Simulation summary

| Compound | Symmetry | Theory | Remark | Mixing energy relative to VTe<sub>2</sub> and VSe<sub>2</sub> in the P-3m1 structure [meV atom⁻¹] |
|---|---|---|---|---|
| trigonal ordered VTe<sub>1.75</sub>Se<sub>0.25</sub> | No. 156 | HSE06+D3(BJ) | doubtful: the cell and its end members may not have kept one structure | -13.85 |